With r²SCAN+rVV10, we obtain for MnS4Sn in No. 10 (remark: other calculations of this phase find no net moment) a total magnetic moment of 2.98 μB per formula unit.
With DFT-r2SCAN, we obtain for Cu2O3 in No. 43 a total magnetic moment of 0.00 μB per formula unit.
With DFT-r2SCAN, we obtain for AlNb4SiSn2 in No. 140 a total magnetic moment of 0.00 μB per formula unit.
With DFT-r2SCAN, we obtain for Sc6WO12 in R-3 a total magnetic moment of 0.00 μB per formula unit.